r2SCAN gives Mn3PtSb2 (I-42d) a unit-cell volume (24 atoms) of 475.0 Å³.
EAM (force field) predicts that Ti3MoCo2 (Fmm2) (remark: doubtful: it relaxed to a cell whose proportions differ from the given one's by over 8%) has a unit-cell volume of 364.5 Å³, a number of formula units Z of 4 and a volume per atom of 15.19 Å³.
PBE0 gives Ba16Hf7WO32 (P4/mmm) a unit-cell volume (Z = 1) of 927.9 Å³.
HSE06 predicts that Tl3Ga3(TeO6)(AsO4)2 (P321) has a unit-cell volume of 343.8 Å³ and a number of atoms in the cell of 23.
EAM (force field) gives fcc Au a unit-cell volume (4 atoms) of 71.63 Å³.
r2SCAN gives U3Fe2Si7 (Cmmm) a unit-cell volume (Z = 2) of 394.6 Å³.
PET-OMat-S (machine-learned potential) predicts that Mn3Fe6Si2Ge (Immm) has a unit-cell volume (Z = 2) of 265.6 Å³.
rigid-ion Morse (force field) predicts that Ba3ZrSn2O9 (P4/mmm) has a unit-cell volume (Z = 1) of 214.6 Å³ and a volume per atom of 14.30 Å³.
PBE gives TiNbGe2 (Cmmm) a unit-cell volume (Z = 2) of 133.2 Å³.
r2SCAN gives NaBiO2 (I4_1/amd) a unit-cell volume (16 atoms) of 234.9 Å³.
revPBE+D3 predicts that HgCl2 (Pnma) has a unit-cell volume of 329.9 Å³ and a number of atoms in the cell of 12.
r2SCAN gives VBO4 (I-4) a unit-cell volume of 168.1 Å³, a number of formula units Z of 2 and a volume per atom of 14.01 Å³.
PBE gives RbNaSeO3 (P6_3mc) a unit-cell volume of 215.5 Å³ and a number of atoms in the cell of 12.
r2SCANh predicts that CaAl2S4 (Fddd) has a unit-cell volume (Z = 32) of 4897 Å³ and a volume per atom of 21.86 Å³.
SevenNet-l3i5 (machine-learned potential) predicts that ordered In0.5Al0.5S (C2/c) (remark: doubtful: it relaxed to a cell whose proportions differ from the given one's by over 8%) has a unit-cell volume (16 atoms) of 416.3 Å³ and a volume per atom of 26.02 Å³.
r2SCAN predicts that Li3Pb2PaS6 (C2/m) has a unit-cell volume of 544.3 Å³ and a number of atoms in the cell of 24.